Crystal  Space group  Method  Remark  Result
Bi2OSe2  No. 129  r²SCAN+D4  -  total magnetic moment per formula unit 0.00 μB
ErRhGe  No. 62  DFT (r2SCAN)  4f moments left out  total spin moment 0.00 μB per formula unit
Rb2CN2  C2/m  r²SCAN+rVV10  -  net magnetic moment 0.00 μB/formula unit
Ba2ZnTeO6  No. 225  hybrid DFT (HSE06)  -  total magnetization per formula unit 0.00 μ_B
La5Sb3Br  P63/mcm  r²SCAN+rVV10  -  net moment per formula unit 0.00 μB
Rh3Co2Ru2Ti  No. 25  DFT (r2SCAN)  another spin order may be lower  magnetic moment per formula unit 4.33 μB
Ag5SbS4  No. 36  hybrid DFT (HSE06)  -  total spin moment 0.00 μB per formula unit
ScTaGe  No. 189  DFT (r2SCAN)  -  total magnetic moment 0.00 μB/formula unit
PbThF6  No. 159  r²SCAN+rVV10  -  total magnetization per formula unit 0.00 μ_B
GaGe2Sb  R3m  r²SCAN+rVV10  -  total spin moment 0.00 μB per formula unit
Cr4AlTe8  No. 216  hybrid DFT (HSE06)  -  total spin moment 11.22 μB per formula unit
Na2CuAs  Cmcm  HSEsol  -  magnetic moment 0.00 μB per formula unit
CaScAs  No. 139  DFT (r2SCAN)  -  total spin moment 0.7 μB per formula unit
KNaMnCl6  No. 149  HISS  another spin order may be lower  net moment 3.00 μB/formula unit
Tl3AlSi2Te6  P-31c  r²SCAN+rVV10  -  net moment 0.00 μB/formula unit
FeCo2  No. 187  WC  another spin order may be lower  magnetic moment 3.81 μB/formula unit